First-principles data

Q: What does DFT (PBEsol) give for Mg$_{2}$Zn$_{5}$Ge$_{4}$TeO$_{18}$ [P3]?
A: The cell volume V is 304.8 Å³, the number of formula units Z is 1 and the volume per atom is 10.16 Å³.